[r²SCAN] Ti2Mn2Ir2GaAl (space group C222): (V_xx − V_yy)/V_zz at the Mn site = 0.18, principal EFG component V_zz at the Ga site = -1.58 ×10²¹ V/m², (V_xx − V_yy)/V_zz at the Ga site = 0.09
[r²SCAN] Cs3PbHg2F9 (space group P-3m1): (V_xx − V_yy)/V_zz at the Pb site = 0.00
[r2SCAN+rVV10] Cs4SrCa3Br12 (space group Im-3m): (V_xx − V_yy)/V_zz at the Ca site = 0.00, Ca quadrupolar coupling constant C_Q (absolute value) = 0.838 MHz, frequency of the uppermost Ca NQR line = 0.180 MHz
[r²SCAN] LiCuNp2O2Se2 (space group P-4m2): (V_xx − V_yy)/V_zz at the Se site = 0.87
[r2SCAN+rVV10] Ba2RhIrGe2 (space group P-4m2): (V_xx − V_yy)/V_zz at the Ba site = 0.09, principal EFG component V_zz at the Rh site = 1.61 ×10²¹ V/m², (V_xx − V_yy)/V_zz at the Rh site = 0.00, principal EFG component V_zz at the Ge site = 1.32 ×10²¹ V/m², Ge quadrupolar coupling constant C_Q (absolute value) = 6.26 MHz, frequency of the uppermost Ge NQR line = 1.04 MHz
[r²SCAN] La2Pd4AuSb3 (space group P-4m2): (V_xx − V_yy)/V_zz at the La site = 0.96
[r2SCAN+rVV10] Li2InSbBr6 (space group R-3): (V_xx − V_yy)/V_zz at the Sb site = 0.00, Sb quadrupolar coupling constant C_Q (absolute value) = 17.3 MHz, frequency of the uppermost Sb NQR line = 5.19 MHz, principal EFG component V_zz at the Br site = 21.6 ×10²¹ V/m², (V_xx − V_yy)/V_zz at the Br site = 0.19, Br quadrupolar coupling constant C_Q (absolute value) = 161 MHz
[r²SCAN] ReIr (space group P-6m2): (V_xx − V_yy)/V_zz at the Re site = 0.00
[r²SCAN] Ca2La3 (space group R-3m): (V_xx − V_yy)/V_zz at the Ca site = 0.00
[r²SCAN] CeRu4Sb12 (space group Im-3): (V_xx − V_yy)/V_zz at the Sb site = 0.40, Sb quadrupolar coupling constant C_Q (absolute value) = 249 MHz, frequency of the uppermost Sb NQR line = 72.6 MHz
[r²SCAN] PdAgAu (space group I4mm): (V_xx − V_yy)/V_zz at the Pd site = 0.00, principal EFG component V_zz at the Ag site = -1.89 ×10²¹ V/m², (V_xx − V_yy)/V_zz at the Ag site = 0.00
[r²SCAN] HfPt5Al (space group P4/mmm): (V_xx − V_yy)/V_zz at the Hf site = 0.00, principal EFG component V_zz at the Al site = 0.20 ×10²¹ V/m², (V_xx − V_yy)/V_zz at the Al site = 0.00
[r²SCAN] Sr4ZnTi3O12 (space group Im-3m): (V_xx − V_yy)/V_zz at the Ti site = 0.00, Ti quadrupolar coupling constant C_Q (absolute value) = 9.31 MHz, frequency of the uppermost Ti NQR line = 1.99 MHz
[r²SCAN] Nb14FePt (space group P4/mmm): (V_xx − V_yy)/V_zz at the Fe site = 0.00
[r2SCAN+U] CsLiNpBr6 (space group P-31c): (V_xx − V_yy)/V_zz at the Br site = 0.59, Br quadrupolar coupling constant C_Q (absolute value) = 80.2 MHz, frequency of the uppermost Br NQR line = 42.4 MHz
[r²SCAN] CaZnGe (space group P6_3/mmc): (V_xx − V_yy)/V_zz at the Ge site = 0.00, Ge quadrupolar coupling constant C_Q (absolute value) = 4.49 MHz, frequency of the uppermost Ge NQR line = 0.749 MHz
[r²SCAN] HfPd2Au2 (space group C2/m): (V_xx − V_yy)/V_zz at the Hf site = 0.58
[r²SCAN] Y2RhIr3Ga4 (space group P-4m2): (V_xx − V_yy)/V_zz at the Y site = 1, principal EFG component V_zz at the Rh site = 11.0 ×10²¹ V/m², (V_xx − V_yy)/V_zz at the Rh site = 0.00
[r²SCAN] Li3UN3 (space group Pm-3m): (V_xx − V_yy)/V_zz at the N site = 0.00, N quadrupolar coupling constant C_Q (absolute value) = 0.869 MHz, frequency of the uppermost N NQR line = 0.652 MHz
[r²SCAN] HfPdPtCu (space group I-4m2): (V_xx − V_yy)/V_zz at the Hf site = 0.00, principal EFG component V_zz at the Pd site = 4.58 ×10²¹ V/m², (V_xx − V_yy)/V_zz at the Pd site = 0.00
[r2SCAN+U] Sr2MnZrO6 (space group Fm-3m): (V_xx − V_yy)/V_zz at the Zr site = 0.00, Zr quadrupolar coupling constant C_Q (absolute value) = 0.028 MHz, frequency of the uppermost Zr NQR line = 0.008 MHz, principal EFG component V_zz at the O site = 5.47 ×10²¹ V/m², (V_xx − V_yy)/V_zz at the O site = 0.01, O quadrupolar coupling constant C_Q (absolute value) = 3.39 MHz
[r2SCAN+rVV10] BaCaCuAl (space group R3m): (V_xx − V_yy)/V_zz at the Cu site = 0.00, Cu quadrupolar coupling constant C_Q (absolute value) = 20.3 MHz, frequency of the uppermost Cu NQR line = 10.2 MHz, principal EFG component V_zz at the Al site = 1.41 ×10²¹ V/m², (V_xx − V_yy)/V_zz at the Al site = 0.00, Al quadrupolar coupling constant C_Q (absolute value) = 5.00 MHz
[r²SCAN] TaIr4Al3 (space group P4/mmm): (V_xx − V_yy)/V_zz at the Ta site = 0.00
[r²SCAN] Pu2TcPt3Si4 (space group P-4m2): (V_xx − V_yy)/V_zz at the Tc site = 0.00